Simulation summary

| Formula | Symmetry | System | Theory | Remark | Result |
|---|---|---|---|---|---|
| Hf3GeO8 | P-43m | O interstitial | r2SCAN with HSE06 band edges | further charges may be stable | number of singly occupied orbitals in the +1 charge state 1; number of singly occupied orbitals in the 0 charge state 0.00; number of singly occupied orbitals in the -2 charge state 0.00 |
| Tl6MnNbS8 | P-43m | - | HSE06 | - | calculated band-gap energy 0.46 eV |
| Sr2PdZn3 | Fmmm | - | r2SCAN | - | dNN(Pd–Zn) 2.55 Å; dNN(Sr–Zn) 3.31 Å |
| WNi3Mg2 | P4/mmm | - | SevenNet-0 (machine-learned potential) | doubtful: it relaxed to a cell whose proportions differ from the given one's by over 8% | bulk modulus 132 GPa |
| ordered Rb0.5Li0.5NaSe0.5S0.5 | Imm2 | - | MACE-MPA-0 (machine-learned potential) | - | softest optical mode frequency at q = 0 (negative if unstable) -126.9 1/cm |
| CaCoIrP2 | I-4m2 | - | r2SCAN | - | total DOS at the Fermi energy calculated with SOC 0.33 per eV per atom; cohesive energy per atom with spin-orbit coupling (SOC) 4.83 eV per atom |
| BaCaCdSb2 | Cmc21 | - | r2SCAN and r2SCAN+rVV10 | - | max. polar LO freq. 219 1/cm |
| calcite-type GaBO3 | - | - | HSE06+D3 | - | calculated band-gap energy 6.41 eV |
| Tl2InPuCl8 | P2/m | - | r2SCAN+rVV10 | - | me* 41.00 m₀ |
| Ce4PuO10 | I4/mmm | - | r2SCAN+U | - | net magnetic moment μ 0.00 Bohr magnetons per atom |
| Ba2Ag6ZnSn | R-3m | - | r2SCAN | - | interband imaginary permittivity ε″ at 0.5 eV 80; interband imaginary permittivity ε″ at 0.75 eV 38; interband imaginary permittivity ε″ at 1 eV 31; interband imaginary permittivity ε″ at 1.25 eV 26; interband imaginary permittivity ε″ at 1.5 eV 23; interband imaginary permittivity ε″ at 2 eV 13 |
| SrLa2Sc2O7 | I4/mmm | - | r2SCAN | - | bulk-to-shear modulus ratio 1.95; compressional wave velocity 6.72 km s⁻¹; transverse elastic wave velocity vt 3.71 km s⁻¹; vm 4.13 km s⁻¹; Debye characteristic temperature 508 K; κ_min 1.3 W m⁻¹ K⁻¹ |
| Mg2ZrZn4 | Immm | - | r2SCAN | - | abs(CQ) for Zr 42.5 MHz; highest Zr NQR frequency 12.6 MHz |
| Gd4Zr3O12 | P1 | - | r2SCAN | - | elastic modulus c44 74.9 GPa; elastic modulus c55 89.1 GPa; elastic modulus c66 82.3 GPa; elastic modulus c14 -7.2 GPa; elastic modulus c15 -0.6 GPa; elastic modulus c16 0.4 GPa |
| YbZn2As2 | P-3m1 | - | r2SCAN + spin-orbit coupling | The undoped crystal's own electrons and holes change the coefficient by 10 μV/K or more up to 10²¹ per cm³ at 300 K, up to 10²¹ at 600 K and up to 10²¹ at 900 K, and the second set's often at heavier doping and lower temperature too. Those values, of which some even have their sign reversed, hang on the overlap, and on giving electrons and holes the same relaxation time. r2SCAN can close a real gap. HSE06 gives these bands a gap of 0.55 eV; The holes are so heavy that they may hop rather than move in bands, which the calculation assumes | S_undoped(300 K) with DOS scattering -106 uV/K; S_undoped(600 K) with DOS scattering -60 uV/K; S_undoped(900 K) with DOS scattering -53 uV/K |
| LiBC4N4 | P-43m | - | PBEsol | doubtful | harmonic mean of the directional hole effective masses 3.196 m₀ |
| ZrO2 | P42/nmc | Zr interstitial | r2SCAN with HSE06 band edges | further charges may be stable | (+/0) CTL above the VBM 4.17 eV; donor ionization energy (+/0) 1.54 eV |
| HfRhPtIn | I-4m2 | - | PBEsol | - | resistivity ρ at 300 K 28.1 μΩ·cm |
| MgAg2Sn | P4/mmm | - | r2SCAN | metallic, and in good metals electrons carry most of the heat | Wiedemann–Franz estimate of κe at T = 300 K 99 W m⁻¹ K⁻¹; bulk-to-shear modulus ratio 4.27; compressional wave velocity 3.53 km s⁻¹; transverse elastic wave velocity vt 1.49 km s⁻¹; vm 1.69 km s⁻¹; Debye characteristic temperature 186 K; κ_min 0.50 W m⁻¹ K⁻¹ |
| Ca5SeS4 | C2/m | Se on S's site, site 4i at 0.4 0 0.1, in the growth that favours it most | r2SCAN with HSE06 band edges | - | formation energy (charge 0, Fermi level at VBM) 0.06 eV |
| La3Ru4Ga4 | I-43m | - | r2SCAN | - | real dielectric function ε1(633 nm) 3.0; imaginary part of the dielectric function at 633 nm 14 |
| Cu3Ga3Te4Se2 | C2 | Ga on Cu's site, site 4c at 0.04 0 0.29, in the growth that favours it most | r2SCAN+rVV10 with HSE06 band edges | further charges may be stable | defect formation energy E^f for a mid-gap Fermi level 1.40 eV |
| LaBi2O4I | P4/mmm | - | r2SCAN | - | calculated direct band gap 1.997 eV |
| CaCu2Al2(100) surface | P4/nmm | t_film = 4.1 Å | PET-OMAD-S (machine-learned potential) | - | surface energy γ 1.11 J/m² |